Am2GeMoO8 in #82 by HSE06 -> calculated bandgap 2.36 eV